DFT results

| crystal | space group | theory | remark | result |
|---|---|---|---|---|
| orthorhombic Co5PdGe3 | Amm2 | HSE06 | doubtful | volume of the unit cell 238.6 Å³; number of atoms in the cell 18 |
| orthorhombic Ba2ReH7 | Fmm2 | r²SCAN | - | unit cell volume (40 atoms) 577.6 Å³; volume per atom 14.44 Å³ |